First-principles data

Task: estimate the PBE result for O3-type NaCrS2.
Answer: net moment per formula unit 3.0 μB

Q: What does r2SCAN give for CoGa3 (P42/mnm, no. 136)?
A: The total magnetic moment is 0.00 μB per formula unit.

Q: What does HSE06+D3 give for Al2SnSb2 (Pnma, no. 62)?
A: The net moment per formula unit is 0.00 μB.

Q: What does vdW-DF-cx give for Zr3V2S2Se8 (P3m1) (remark: another spin order may be lower)?
A: The total magnetic moment is 2.14 μB/formula unit.

Q: What does r2SCAN give for La5Mg (C2/m, no. 12)?
A: The magnetic moment is 0.00 μB per formula unit.

Task: estimate the r2SCAN+rVV10 result for MgCuP (Pnma).
Answer: total magnetic moment 0.00 μB per formula unit

Task: estimate the PBE result for CoAg (R-3m, no. 166) (remark: another spin order may be lower).
Answer: total spin moment 1.71 μB/formula unit

Task: estimate the rSCAN result for CoFe (Pm-3m, no. 221).
Answer: magnetic moment 4.81 μB per formula unit